{"formula": "K2NiF4-type SrLaCoO4", "sg": "I4mm, No. 107", "xc": "r2SCAN and r2SCAN+U", "largest electro-optic tensor element rij [pm/V]": 7.10, "largest product of the cubed refractive index and the Pockels coefficient [pm/V]": 111, "maximum n³r/ε with ε along the applied field [pm/V]": 7.20}
{"formula": "Mg4 S6 Si1", "sg": "Cc, No. 9", "xc": "r2SCAN meta-GGA", "largest electro-optic tensor element rij [pm/V]": 0.78, "largest product of the cubed refractive index and the Pockels coefficient [pm/V]": 6.90, "maximum n³r/ε with ε along the applied field [pm/V]": 0.83}
{"formula": "Cu2 Ga2 S3 Te1", "sg": "C2, No. 5", "xc": "r2SCAN meta-GGA", "largest electro-optic tensor element rij [pm/V]": 4.67, "largest product of the cubed refractive index and the Pockels coefficient [pm/V]": 117, "maximum n³r/ε with ε along the applied field [pm/V]": 10.5}
{"formula": "As3 P1 Si2 Zn2", "sg": "C2, No. 5", "xc": "r2SCAN meta-GGA", "largest electro-optic tensor element rij [pm/V]": 2.90, "largest product of the cubed refractive index and the Pockels coefficient [pm/V]": 100, "maximum n³r/ε with ε along the applied field [pm/V]": 8.14}
{"formula": "La2 O4", "sg": "Amm2, No. 38", "xc": "r2SCAN meta-GGA", "largest electro-optic tensor element rij [pm/V]": 2.96, "largest product of the cubed refractive index and the Pockels coefficient [pm/V]": 26.4, "maximum n³r/ε with ε along the applied field [pm/V]": 1.93}
{"formula": "Zn2SeS", "sg": "P-4m2", "xc": "r2SCAN meta-GGA", "largest electro-optic tensor element rij [pm/V]": 2.41, "largest product of the cubed refractive index and the Pockels coefficient [pm/V]": 34.4, "maximum n³r/ε with ε along the applied field [pm/V]": 3.81}
{"formula": "Ag2 Al2 S1 Te3", "sg": "C2, No. 5", "xc": "r2SCAN and r2SCAN+rVV10", "largest electro-optic tensor element rij [pm/V]": 3.66, "largest product of the cubed refractive index and the Pockels coefficient [pm/V]": 70.4, "maximum n³r/ε with ε along the applied field [pm/V]": 7.45}
{"formula": "InGeF7", "sg": "P21", "xc": "r2SCAN meta-GGA", "largest electro-optic tensor element rij [pm/V]": 0.43, "largest product of the cubed refractive index and the Pockels coefficient [pm/V]": 1.51, "maximum n³r/ε with ε along the applied field [pm/V]": 0.18}